Simulation summary

r2SCAN+U gives tetragonal rutile vanadium(IV) oxide a frequency of the highest phonon mode of 826 cm-1, an average phonon wavenumber of 383 cm-1, a Debye temperature from the first moment of the phonon density of states of 735 K, a maximum phonon gap of 14 cm-1, a zero-point energy of 71.3 meV/atom and a specific heat at constant volume at 298 K of 0.672 J/(g K). In the lab, VO2.00 (alloy) shows a Debye temperature of 700 K (powder, calorimetric, from heat capacity at 150 K, semiconducting phase).
r²SCAN gives tetragonal TaV<sub>5</sub>Mo<sub>2</sub> (I4/mmm) an imaginary part of the interband dielectric function at 0.5 eV of 78, an imaginary part of the interband dielectric function at 0.75 eV of 43, an imaginary part of the interband dielectric function at 1 eV of 30, an imaginary part of the interband dielectric function at 1.25 eV of 25, an imaginary part of the interband dielectric function at 1.5 eV of 24 and an imaginary part of the interband dielectric function at 2 eV of 25.
r²SCAN predicts that tetragonal Ti<sub>2</sub>CuH<sub>2</sub> (I4/mmm) has a hyperbolic bandwidth of 0.00 eV and a ⟨ε<sub>2</sub>^inter⟩ (800–2500 nm) of 33.
HSE06 gives triclinic Rb<sub>6</sub>CuSi<sub>2</sub>O<sub>8</sub> (P-1) a computed bandgap energy of 3.76 eV.
r²SCAN predicts that tetragonal Nb<sub>5</sub>IrPt<sub>4</sub> (P4/mmm) has an imaginary part of the interband dielectric function at 0.5 eV of 51, an imaginary part of the interband dielectric function at 0.75 eV of 36, an imaginary part of the interband dielectric function at 1 eV of 31, an imaginary part of the interband dielectric function at 1.25 eV of 31, an imaginary part of the interband dielectric function at 1.5 eV of 36 and an imaginary part of the interband dielectric function at 2 eV of 33.
HSE06 gives tetragonal AgCd<sub>2</sub>AlTe<sub>4</sub> (I-42m) a compression modulus of 42 GPa.
PBEsol predicts that trigonal Li<sub>2</sub>LaScCd<sub>2</sub>Sb<sub>2</sub>As<sub>2</sub> (P-3m1) has a formation energy from the elements of -0.70 eV per atom.
r²SCAN gives Hf6PtSn2 (P-62m) an electric field gradient V<sub>zz</sub> at Sn of 14.1 ×10²¹ V/m² and a Sn-site field-gradient asymmetry parameter of 0.00.
r²SCAN predicts that tetragonal TaCu<sub>2</sub>Au<sub>3</sub> (P4/mmm) has a tantalum 5d density of states at the Fermi energy per eV per tantalum atom of 1.24, a copper 3d density of states at the Fermi energy per eV per copper atom of 0.11 and a gold 5d density of states at the Fermi energy per eV per gold atom of 0.14.
PBEsol predicts that tetragonal Mg<sub>2</sub>ZrTi (P4mm) has a min. optical phonon freq. at Γ (imag. as negative) of 119.8 cm-1, a phonon-limited in-plane resistivity ρ<sub>ab</sub> at 300 K of 23.05 μΩ-cm, a phonon contribution to the c-axis resistivity at 300 K of 42.44 μΩ-cm, an electron-phonon coupling constant λ of 0.361 and an electronic MFP λ<sub>e</sub> (T = 300 K) of 8.460 nm.
HISS gives triclinic C<sub>6</sub>H<sub>8</sub>N<sub>10</sub>O<sub>10</sub> (P-1) (at 6 GPa) (remark: doubtful) a m<sub>h</sub>* (harmonic average over directions) of 2.016 m_e.
r²SCAN gives tetragonal Ba<sub>2</sub>Zn<sub>4</sub>In<sub>3</sub>Ga (P-4m2) a nearest-neighbour bond length d(Zn–Ga) of 2.75 Å, a nearest-neighbour bond length d(Zn–In) of 2.75 Å and a nearest-neighbour bond length d(Ba–Zn) of 3.56 Å.
r2SCAN, with independent particles gives monoclinic Ho<sub>2</sub>W<sub>2</sub>C<sub>3</sub> (C2/m) an extinction coefficient k of the film at 193 nm of 1.96, a n<sub>film</sub>(193 nm) of 1.99 and a layer thickness d (OD = 3, λ = 193 nm) of 54 nm.
HSE06 gives Na3Mn2Se4 (C2/c) a computed bandgap energy of 0.75 eV.
PET-MAD-S 1.6+D3(BJ) (machine-learned potential) predicts that HfSnS2Se2 (P-3m1) (-1.5% biaxial strain in the (0001) plane) has an energy relative to the unstrained structure of 5.280 meV/atom and an average in-plane normal stress (+ tensile, − compressive) of -2.417 GPa.
Boltzmann equation in r2SCAN+U predicts that monoclinic KNaNi<sub>2</sub>O<sub>4</sub> (P2<sub>1</sub>/c) (remark: without scattering by spins) has a κ<sub>lat</sub> anisotropy ratio (max/min) at 300 K from BTE calculations using r2SCAN with a Hubbard U correction of 2.39, a lattice thermal conductivity along the least conductive direction at 300 K (BTE, r2SCAN+U) of 4.77 W/mK and a r2SCAN+U direction-averaged lattice thermal conductivity κ<sub>L</sub> at 300 K of 8.49 W/mK.